First-principles data

orthorhombic Ba2Au3Ge (#25) was studied in r2SCAN, where its light transmittance τ_v of a 10 nm layer equals 40 %, its spectral width of the hyperbolic regime equals 0.00 eV and its mean ε2 over 800–2500 nm (interband only, no Drude term) equals 21.
a hexagonal Fe6Ge2B(10-10) slab (#189) (Fe termination above Ge) was studied in r2SCAN, where its workfunction equals 4.6 eV.
monoclinic Sc8Al2Sn (#12) was studied in r2SCAN, where its elastic stiffness C46 equals 20.8 GPa.
orthorhombic SrNi2AsN (#63) was studied in r²SCAN+SOC, where its Ni orbital moment for magnetization along the c axis equals 0.039 μB.